Simulation summary

Calculations on MgCdZn3Te5 (R3m) with r2SCAN meta-GGA yield a cell volume (hexagonal axes) of 926.3 Å³ and a number of formula units Z of 3.

With GGA-PBE, we obtain for TaTi (P4/mmm, #123) a cell volume of 35.81 Å³ and a number of formula units Z of 1.

Calculations on CdMgS2 (R-3m, #166) with r2SCAN+rVV10 yield a cell volume (hexagonal axes) of 225.7 Å³ and a number of atoms in the cell of 12.

Calculations on C11H8BrHgI2N3O (C2/m, #12) with r2SCAN+rVV10 yield a cell volume of 1536 Å³ and a number of formula units Z of 4.

Calculations on La4Y4SnGe3O2 (Amm2) with r2SCAN meta-GGA yield a cell volume of 701.5 Å³ and a number of atoms in the cell of 28.

Calculations on Co5Li4O9 (C2/m, #12) with r2SCAN+U yield a cell volume (36 atoms) of 298.8 Å³.

Calculations on Fe2NbTaSb2 (Pm, #6) with r2SCAN meta-GGA yield a cell volume of 414.7 Å³ and a number of formula units Z of 4.

Calculations on Ag2ClBr (P4/nmm, #129) with revPBE yield a cell volume of 199.4 Å³, a number of atoms in the cell of 8 and a volume per atom of 24.92 Å³.

With PET-MAD-S 1.6 (machine-learned potential), we obtain for niobium(III) nitride (P63mc, #186) a cell volume (4 atoms) of 52.32 Å³.

With GGA-PBEsol, we obtain for LaKI4 (P4/mmm, #123) a cell volume (Z = 1) of 248.5 Å³ and a volume per atom of 41.42 Å³.

With DFT-LDA, we obtain for Nb5Sn (Cmmm) a cell volume of 214.6 Å³ and a number of formula units Z of 2.

With GGA-PBEsol, we obtain for NiBa2SbO6 (Fm-3m, #225) a cell volume of 508.9 Å³ and a number of atoms in the cell of 40.

With GGA-PBE, we obtain for MnRbSe2 (I-4m2, #119) a cell volume (Z = 2) of 230.1 Å³.

With Stillinger-Weber (force field), we obtain for Cd3Zn2Se5 (I-4m2) a cell volume of 512.0 Å³ and a number of formula units Z of 2.

Calculations on CuPt8W (I4/mmm, #139) with r2SCAN meta-GGA yield a cell volume of 598.4 Å³ and a number of atoms in the cell of 40.

With r2SCAN meta-GGA, we obtain for ScPt3Ge2 (C2/m) a cell volume (Z = 6) of 612.0 Å³.